Calculated properties

PBEsol gives matlockite-type gadolinium oxychloride a unit cell volume (6 atoms) of 101.2 Å³ and a volume per atom of 16.86 Å³.